First-principles data

Th7Ni3As14 [Imm2] by DFT-r2SCAN => density 8.97 g/cm³, energy above competing phases 46 meV/atom, cohesive energy 5.09 eV/atom, states at Fermi level 0.35 per eV per atom
SnNiCe [F-43m, No. 216] by DFT-r2SCAN => density 7.88 g/cm³, cohesive energy 4.61 eV/atom
MnLiS2 [Pmmn, No. 59] by DFT-r2SCAN => density 3.19 g/cm³, energy above competing phases 8 meV/atom, cohesive energy 3.84 eV/atom
TiFe3Co4 [Im-3m] by DFT-r2SCAN => density 7.92 g/cm³, energy above competing phases 28 meV/atom, cohesive energy 4.94 eV/atom, states at Fermi level 0.39 per eV per atom
BaC4O4 [I4/mcm, No. 140] by DFT-r2SCAN => density 3.29 g/cm³, energy above competing phases 320 meV/atom, cohesive energy 6.14 eV/atom
GaBaSi [P-6m2, No. 187] by DFT-r2SCAN => density 4.87 g/cm³, cohesive energy 3.74 eV/atom, states at Fermi level 0.40 per eV per atom
Co2HgO4 [Fd-3m, No. 227] by DFT-r2SCAN => density 8.53 g/cm³, energy above competing phases 39 meV/atom, cohesive energy 4.06 eV/atom
PbTlI3 [Cmcm, No. 63] by r2SCAN+rVV10 => density 6.48 g/cm³, energy above competing phases -1 meV/atom, cohesive energy 2.70 eV/atom [experiment: density = 6.44 g/cm³ (X-ray density from unit cell)]
Tl2Rh3Lu [P-3m1, No. 164] by DFT-r2SCAN => density 13.96 g/cm³, cohesive energy 4.53 eV/atom, states at Fermi level 0.40 per eV per atom
Sr5PtCdTl [Fmmm] by DFT-r2SCAN => density 5.51 g/cm³, cohesive energy 2.72 eV/atom
Ac2O3 [P-3m1, No. 164] by DFT-PBE => density 8.97 g/cm³, cohesive energy 6.64 eV/atom [experiment: density = 9.19 g/cm³ (hexagonal, 293 K)]
LiNbO3-type GaFeO3 [R3c, No. 161] by DFT-r2SCAN => density 5.85 g/cm³, energy above competing phases 41 meV/atom, cohesive energy 5.05 eV/atom [experiment: GaFeO3 (orthorhombic, Pna21): density = 5.53 g/cm³ (single crystal, X-ray density, Ga(2-x)Fe(x)O3 with x near 1, X-ray diffraction)]
Ni8MnCa3 [R3m, No. 160] by DFT-r2SCAN => density 6.13 g/cm³, energy above competing phases 13 meV/atom, cohesive energy 4.03 eV/atom, states at Fermi level 0.69 per eV per atom
InRh2Mg [Fm-3m, No. 225] by DFT-r2SCAN => density 9.20 g/cm³, cohesive energy 4.35 eV/atom, states at Fermi level 0.32 per eV per atom
pyrite-type ZnS2 by DFT-r2SCAN => density 4.09 g/cm³, energy above competing phases 145 meV/atom, cohesive energy 2.97 eV/atom
CrMn2K3O6 [C2/m, No. 12] by r2SCAN+U+rVV10 => density 4.22 g/cm³, energy above competing phases 31 meV/atom